Simulation summary

Hf2O8SiW (No. 156)
functional: rev-vdW-DF2
unit cell volume (Z = 1): 308.5 Å³

Ge2Si6TaTi3 (No. 5)
functional: GGA-PBE
cell volume V (24 atoms): 353.9 Å³

PRbSe6 (No. 29)
functional: r2SCAN+rVV10
volume of the unit cell: 922.2 Å³
number of atoms in the cell: 32

C3GeSn4 (No. 25)
functional: rev-vdW-DF2
conventional cell volume: 153.1 Å³
number of formula units Z: 1
volume per atom: 19.13 Å³

P4Si3 (No. 176)
functional: GGA-PBE
unit cell volume: 306.4 Å³
number of atoms in the cell: 14

hexagonal zinc monoselenide
functional: PET-MAD-S 1.6 (machine-learned potential)
cell volume V (4 atoms): 91.14 Å³

AgBaGaPd (No. 160)
functional: r2SCAN meta-GGA
volume of the conventional unit cell (hexagonal axes, 12 atoms): 300.9 Å³

CoGdGe (No. 129)
functional: r2SCAN meta-GGA
unit-cell volume (Z = 2): 113.1 Å³

BaCa2Cu2Si2 (R-3m)
functional: optPBE-vdW
unit cell volume (hexagonal axes): 562.9 Å³
number of atoms in the cell: 21

C6Si5Ti (No. 156)
functional: GFN1-xTB (tight binding)
cell volume V (Z = 1): 135.4 Å³

Ba2O6PoTi (No. 225)
functional: r2SCAN+rVV10
cell volume V (Z = 4): 585.6 Å³
volume per atom: 14.64 Å³

AuRh2Sc3 (No. 164)
functional: rSCAN
volume of the unit cell: 105.5 Å³
number of formula units Z: 1

Co8Ga3SiTa3Ti (No. 221)
functional: r2SCAN meta-GGA
unit cell volume (Z = 1): 202.4 Å³

B2Cu2Mg (No. 139)
functional: DFT-LDA
cell volume: 101.4 Å³
number of atoms in the cell: 10
volume per atom: 10.14 Å³

Rb3NaSn4 (Cmcm)
functional: GGA-PBE
unit cell volume (32 atoms): 1323 Å³

InVO4 (Cmcm)
functional: r2SCAN+rVV10
unit cell volume (Z = 4): 320.2 Å³

Ta3Zn2Zr (No. 42)
functional: r2SCAN meta-GGA
unit cell volume: 413.7 Å³
number of atoms in the cell: 24
volume per atom: 17.24 Å³

CoLuSi (No. 129)
functional: HISS
cell volume V (6 atoms): 97.62 Å³

F3LaOPb (No. 160)
functional: r2SCAN meta-GGA
unit cell volume (hexagonal axes, 18 atoms): 299.2 Å³

HMoNaO5Zn (No. 19)
functional: r2SCAN+rVV10
unit-cell volume (36 atoms): 429.8 Å³

PtSiTi (No. 216)
functional: rVV10
unit cell volume: 208.9 Å³
number of formula units Z: 4
volume per atom: 17.41 Å³

AlLa (No. 63)
functional: BLYP
conventional cell volume: 449.6 Å³
number of atoms in the cell: 16
volume per atom: 28.10 Å³

C2NiYb (No. 38)
functional: r2SCAN meta-GGA
cell volume: 95.36 Å³
number of formula units Z: 2

Bi2Pb5Te10Tl2 (No. 166)
functional: r2SCAN meta-GGA
conventional cell volume (hexagonal axes): 1988 Å³
number of formula units Z: 3
volume per atom: 34.87 Å³